Simulation summary

Zr3PdPt2Zn3 (space group P-62m); r²SCAN; mean interband ε2 from 800 to 2500 nm: 36
LiMgMn2GeAs (space group P4mm); r²SCAN+DMFT at 600 K with no U on the anions and a fixed double counting, paramagnetic, from the conductivity under 0.5 eV; plasma energy of the conductivity under 0.5 eV by DMFT: 2.46 eV
RbInMo2O8 (space group P-3m1); r²SCAN; distance to the next valence band: 0.00 eV
InSnTe3 (space group C2/m); HSE; theoretical band gap with spin-orbit coupling: 0.00 eV
CaGd4ON4 (space group I4/m); HSE; theoretical least direct gap: 1.13 eV
Sc2Mg2Ti (space group I4/mmm); r²SCAN; largest spin moment within a sphere: 1.10 μB
SmAsSe (space group P4/nmm); r²SCAN; density: 7.22 g/cm³
CdV2(P2O7)2 (space group P-1); r²SCAN+U; effective density of valence states at 300 K: 1.2e+20 per cm³; distance to the next valence band of its spin: 0.09 eV; distance to the valence top of the other spin: 1.98 eV
Rh4SiP (space group R-3m); r²SCAN; reflectance (450 nm): 55 %; reflectance (550 nm): 50 %; reflectance (633 nm): 49 %; reflectance (650 nm): 54 %
LaMoO4 (space group I4_1/a); GW (G0W0@r²SCAN); distance between the two spins' valence tops: 3.57 eV; distance between the two spins' conduction bottoms: 0.18 eV; quasiparticle weight at valence top: 0.72; quasiparticle weight at conduction bottom: 0.73
ZnSiSb2 (space group I-42d), (100) surface; r²SCAN+rVV10; surface energy: 0.76 J/m²
Bi2MgO6 (space group P42/mnm); r²SCAN; lattice thermal conductivity along a at 300 K by the Boltzmann equation in r2SCAN: 13.27 W/(m K); lattice thermal conductivity along b at 300 K by the Boltzmann equation in r2SCAN: 13.27 W/(m K); lattice thermal conductivity along c at 300 K by the Boltzmann equation in r2SCAN: 13.92 W/(m K); free path beyond which half of the heat is carried at 300 K by the Boltzmann equation in r2SCAN: 74.8 nm; mean lattice thermal conductivity with one isotope of each element at 300 K by the Boltzmann equation in r2SCAN: 13.53 W/(m K); share of the heat-carrying phonons' scattering that is by four-phonon collisions at 300 K by the Boltzmann equation in r2SCAN: 4.5 %
C6H14N4O4S (space group C2/c); r²SCAN+rVV10 shifted to the HSE06 gap; refractive index at 589 nm (at 8° from c): 1.59; refractive index at 589 nm (along b): 1.63; refractive index at 589 nm (nearly perpendicular to the bc plane): 1.69
Cd3BeS4 (space group I-42m), Li-for-Cd substitution, 2a (0, 0, 0), allowed μi giving the lowest defect ΔHf; r²SCAN with HSE06 band edges; formation energy with Fermi level at valence band top (charge +1): 0.80 eV; formation energy with Fermi level at valence band top (charge 0): 1.04 eV; formation energy with Fermi level at valence band top (charge -1): 1.50 eV
MgS (space group P6_3/mmc); r²SCAN+rVV10; formation energy: -1.68 eV per atom [lab value: MgS (cubic, Fm-3m): formation enthalpy = -345.6 kJ/mol (298 K)]
Br2ICl (space group C2/m), +3% isotropic strain within the (001) plane; rVV10 (remark: doubtful: it relaxed to a cell whose proportions differ from the given one's by over 8%); lowest optical phonon at the zone centre (negative if imaginary): 24.28 cm⁻¹